DFT results

r2SCAN + SOC predicts that Ni2PdPt2 (C2/m) has a magnetocrystalline anisotropy energy per unit volume of 4.21 MJ/m³, a magnetic anisotropy energy (MAE) of 0.89 meV per magnetic atom, an anisotropy field of 22 T, a magnetic hardness parameter of 4.70, a theoretical maximum energy product of 48 kJ/m³ and a spin magnetization μ₀M of 0.49 T.
r2SCAN meta-GGA gives YAcBi2O6 (R3) a formation energy relative to the convex hull of 109 meV per atom, an E_coh of 5.39 eV atom⁻¹, a crystal density of 8.14 g/cm³ and a formation energy with SOC of -2.373 eV atom⁻¹.
HSE06+BSE gives ScGaAl2N4 (P-42m) (biaxial ε∥ = +0.5%, (001) plane) a real part of the complex refractive index at 589 nm with excitonic effects of 2.429.
HSE06 hybrid DFT gives KCuBr2F (P21/m) a magnitude of the largest Cu magnetic moment within atomic spheres of 0.67 Bohr magnetons and a magnitude of the largest Br magnetic moment within atomic spheres of 0.10 Bohr magnetons.
r2SCAN meta-GGA gives a crystalline YZrN2 gate electrode on Al2O3, with 4.5 interfacial O atoms per nm² (remark: a learned potential made the glass) a separated-electrode WF of 4.606 eV.
r2SCAN+U gives VMoF6 (R-3) (at 300 K) a median phonon mean free path for heat conduction of 28 nm, a median speed of heat-carrying phonons of 3.5 km/s and a κ-weighted median phonon relaxation time of 8.0 ps.
r2SCAN meta-GGA gives Sc3Ru4In (R-3m) an EFG Vzz (In) of -0.87 ×10²¹ V/m², a quadrupole asymmetry parameter for indium of 0.00, an absolute value of eQV_zz/h at the indium nucleus of 16.2 MHz and an In NQR frequency ν_NQR (highest line) of 2.69 MHz.
r2SCAN shifted to the HSE06 gap predicts that Zn4O3S (I-42m) has a calculated E_onset − Eg of 0.01 eV, a direct absorption onset at α = 10 μm⁻¹ of 3.46 eV, a direct-transition absorption coefficient α(589 nm) of 0.00 per μm and an ideal PCE at 0.5 μm absorber thickness (direct transitions only) of 15.0 %.
r2SCAN meta-GGA gives the (0001) ordered Ga0.5Al1.5O3 surface (R-3) (Ga-terminated, with 3 O beneath, from the bulk band edges) a surface electron affinity of 0.74 eV.
r2SCAN meta-GGA predicts that Pm2NpN4 (Pbam) has an E_f of -1.64 eV atom⁻¹.
AM05 predicts that a neutral Ti vacancy in HfTiAsP (P63mc) (32-atom cell, from the pure elements) (remark: doubtful: it includes the strain energy of another functional's geometry) has a formation enthalpy of 3.54 eV.
a model fitted to full electron-phonon transport (PBEsol, on bands fitted to HSE06's, with spin-orbit coupling) predicts that chalcopyrite CuBSe2 (I-42d) has a p-type PF_max (averaged over directions, model fitted to full electron-phonon matrix elements) of 29 μW/(cm K²).
r2SCAN+U shifted to the HSE06 gap gives Ra2CoMoO6 (Fm-3m) a static refractive index n(0) of 2.32, an ε∞ of 5.39, a refractive index at 589 nm of 2.45, an Abbe number Vd of 13, a direct absorption onset at α = 1 μm⁻¹ of 3.27 eV and a calculated E_onset − Eg of 0.23 eV.
r2SCAN + SOC predicts that holes in NH4GaF4 (I4/mcm) (remark: The holes are so heavy that they may hop rather than move in bands, which the calculation assumes) has a max. power factor/τ (T = 300 K) of 18 ×10¹⁰ W/(m K² s), a max. power factor/τ (T = 600 K) of 21 ×10¹⁰ W/(m K² s) and a max. power factor/τ (T = 900 K) of 20 ×10¹⁰ W/(m K² s).
HSE06 hybrid DFT gives VO2 (Cc) a calculated bandgap of 2.11 eV. Measurements on VO2 (P21/c) find a band gap of 0.7 eV (300 K).
r2SCAN meta-GGA predicts that Cs3P6N11 (P4132) (evaluated at temperature T = 600 K) has a percentage ratio of third-order to harmonic forces under classical thermal sampling of 16, a percentage of the inverse lifetime of heat-carrying phonons due to four-phonon collisions of 8 and a Wigner coherence term as a percentage of total κL of 36.